PBEsol+DMFT predicts that HfTi3C3Si (R3m) (+1% uniaxial strain along [0001]) has an electronic specific heat coefficient Cel/T of 6.448 mJ/(mol K²).
r²SCAN predicts that rhombohedral Ba3Au2 intermetallic (R-3) has an energy above the convex hull of 0.0 meV/atom, a cohesive energy of 3.25 eV atom⁻¹, a DOS at EF of 0.84 per eV per atom, a band-structure Sommerfeld coefficient γ_band of 9.85 mJ/(mol K²), a ρ of 7.02 g/cm³ and a formation enthalpy with spin-orbit coupling of -0.657 eV atom⁻¹.
r²SCAN predicts that orthorhombic SrPtSn2 intermetallic (Immm) has an energy above the convex hull of 10 meV/atom, a cohesive energy of 4.30 eV atom⁻¹, a DOS at EF of 0.35 per eV per atom, a band-structure Sommerfeld coefficient γ_band of 3.32 mJ/(mol K²), a ρ of 8.48 g/cm³ and a formation enthalpy with spin-orbit coupling of -0.783 eV atom⁻¹.
r²SCAN predicts that tetragonal La2Ag4GaAl3 intermetallic (P-4m2) has an energy above the convex hull of 62 meV/atom, a cohesive energy of 3.67 eV atom⁻¹, a DOS at EF of 0.62 per eV per atom, a band-structure Sommerfeld coefficient γ_band of 14.5 mJ/(mol K²) and a ρ of 6.70 g/cm³.